Calculated properties

PbCd2S3 (P3m1) by DFT-PBEsol (remark: doubtful) -> effective mass of electrons 0.33 m0
C<sub>3</sub>OSe<sub>3</sub>Y<sub>8</sub> (#166) by DFT-r2SCAN -> bare Drude plasma energy 2.73 eV, lowest principal unscreened plasma frequency 2.07 eV, first (lowest) plasmon energy 13.33 eV, solar absorptance of an opaque sample 65 %, visible transmittance T<sub>vis</sub> at a film thickness of 10 nm 45 %, spectral extent of optical hyperbolicity 0.00 eV
C26H10F8 (P-1) by r2SCAN+rVV10 shifted to the HSE06 gap -> long-wavelength limit of the optical refractive index n<sub>∞</sub> 1.94, ion-clamped dielectric constant 3.77, refractive index n (λ = 589 nm) 2.09, Δn(λ → ∞) 0.753, refractive-index anisotropy at 589 nm 0.988, ν<sub>d</sub> 6.8
Mg<sub>2</sub>Te<sub>3</sub>Zn (#9), Ho-for-Zn substitution, at the defect's most favorable μ limit by r2SCAN+rVV10 with HSE06 band edges -> formation energy for E<sub>F</sub> in the middle of the band gap 1.29 eV
CaFeLaO<sub>6</sub>Sn (#7) by r2SCAN+U shifted to the HSE06 gap -> long-wavelength limit of the optical refractive index n<sub>∞</sub> 2.06, ion-clamped dielectric constant 4.25, refractive index n (λ = 589 nm) 2.12, Δn(λ → ∞) 0.019, refractive-index anisotropy at 589 nm 0.020, ν<sub>d</sub> 25
pyrochlore Mn<sub>2</sub>O<sub>7</sub>Sc<sub>2</sub> by GW (G0W0 from r2SCAN) -> calculated E<sub>g</sub>^dir 3.35 eV, calculated E<sub>g</sub>^SOC 3.15 eV, energy separation between the spin-up and spin-down valence band maxima 0.00 eV, separation of the spin-resolved conduction band edges E<sub>c</sub>↑ and E<sub>c</sub>↓ 0.42 eV, QP renormalization factor Z<sub>VBM</sub> 0.71, renormalisation factor Z at the conduction-band minimum 0.71
tantalum dioxide (TaO<sub>2</sub>) (#71) by r2SCAN+rVV10 -> E<sub>compound</sub> − E<sub>competing</sub> phases 4 meV/atom
VO2F (Pnma) by DFT-HSE06 -> ion-clamped dielectric constant 3.79, RI 1.95, refractive index anisotropy (Δn) 0.337, normal-incidence reflectivity from ε<sub>∞</sub> 0.103, electronic dipole polarizability 5.41 Å³ per formula unit
CrO<sub>6</sub>TaTi (100) surface (#102), top layer 3 O, then CrTiTa, from the bulk band edges by DFT-HSE06 -> surface electron affinity χ 4.95 eV
AlBeInSSe<sub>3</sub> (#1) by DFT-r2SCAN -> formation energy from the elements -0.93 eV atom⁻¹
MgI<sub>2</sub>·8H<sub>2</sub>O (#64) by r2SCAN+rVV10 -> energy separation between the two highest valence bands 0.00 eV
KTA (potassium titanyl arsenate) by BLYP -> formation energy from the elements -2.19 eV atom⁻¹
titanium tritelluride (TiTe<sub>3</sub>) (#11) by PBEsol+DMFT -> calculated band gap 0.00 eV
CdC<sub>2</sub>H<sub>3</sub>PO<sub>3</sub>·H<sub>2</sub>O (#31) by r2SCAN+rVV10 -> P 3p PDOS per atom integrated over occupied states 1.3, P 3p-band center vs. VBM (occupied states) -5.02 eV, O 2p PDOS per atom integrated over occupied states 5.1, O 2p-band center vs. VBM (occupied states) -3.03 eV
Nb<sub>4</sub>RhTa<sub>4</sub> (#139) by DFT-r2SCAN -> Ta 5d PDOS per atom integrated over occupied states 3.9, centre of gravity of the occupied Ta 5d states with respect to the Fermi energy -2.06 eV, Nb 4d PDOS per atom integrated over occupied states 4.3, centre of gravity of the occupied Nb 4d states with respect to the Fermi energy -1.72 eV, Rh 4d PDOS per atom integrated over occupied states 8.2, centre of gravity of the occupied Rh 4d states with respect to the Fermi energy -3.35 eV
CdMg<sub>2</sub>Se<sub>4</sub>Zn (#156) by mBEEF (remark: doubtful: it includes the strain energy of another functional's geometry) -> formation energy from the elements -1.05 eV atom⁻¹
CaHMnP (#186) by PBEsol+SOC (remark: not the ground state) -> near-Fermi-level density of states (DOS, window half-width ≈ 0.2 eV) 0.487 states/eV per atom, maximum site-projected spin moment 3.234 μ_B, max. abs. orbital moment on a single atom 0.023 μ_B
Se<sub>6</sub>TeTi<sub>2</sub> (#12), for T = 300 K by r2SCAN+rVV10 -> median v<sub>g</sub> of heat-carrying phonons along the κ<sub>max</sub> direction 2.5 km/s, median phonon lifetime (heat-carrying modes, κ<sub>max</sub> direction) 27 ps
Ba<sub>2</sub>LaO<sub>4</sub>Sr (#10) by DFT-r2SCAN -> optical reflectivity R at 450 nm 5 %, optical reflectivity R at 550 nm 2 %, optical reflectivity R at 633 nm 13 %, optical reflectivity R at 650 nm 20 %
AgCl<sub>6</sub>LuTl<sub>2</sub> (#2) by r2SCAN+rVV10 -> Tl 6s PDOS per atom integrated over occupied states 2.0, Tl 6s-band center vs. VBM (occupied states) -3.46 eV, Tl 6p PDOS per atom integrated over occupied states 0.7, Ag 4d PDOS per atom integrated over occupied states 9.9, Ag 4d-band center vs. VBM (occupied states) -1.54 eV, Lu 5d PDOS per atom integrated over occupied states 1.8
HPbS (#14) by r2SCAN+rVV10 -> Pb 6s PDOS per atom integrated over occupied states 1.9, Pb 6s-band center vs. VBM (occupied states) -6.84 eV, Pb 6p PDOS per atom integrated over occupied states 1.6, H 1s PDOS per atom integrated over occupied states 1.0, H 1s-band center vs. VBM (occupied states) -6.13 eV, S 3p PDOS per atom integrated over occupied states 4.7
Cu<sub>4</sub>P<sub>3</sub>Se<sub>4</sub> (#2) by DFT-r2SCAN -> bulk modulus 41 GPa
Ti3P-type La3Ge (P42/n) by DFT-r2SCAN -> electric field gradient (EFG) V<sub>zz</sub> at germanium nuclei -2.38 ×10²¹ V/m², quadrupole asymmetry parameter for germanium 0.34, Ge quadrupolar coupling constant C<sub>Q</sub> (absolute value) 11.3 MHz, maximum germanium nuclear quadrupole resonance (NQR) frequency 1.86 MHz
CaF<sub>4</sub>Mg (#63) by DFT-r2SCAN -> crystal density 3.014 g/cm³, avg. NN distance r<sub>NN</sub> 2.017 Å, lattice parameter a 3.878 Å, c-axis length 5.367 Å, average of the 8 shortest interatomic distances from the Ca site 2.485 Å